HSE06 hybrid DFT predicts that Ag2InBS4 (I-4) has a minimum vertical separation between the two lowest conduction bands near the CBM (HSE06, up to 5 eV) of 1.26 eV.
HSE06 hybrid DFT gives Ga2GeO5 (Pnnm) a minimum vertical separation between the two lowest conduction bands near the CBM (HSE06, up to 5 eV) of 2.75 eV.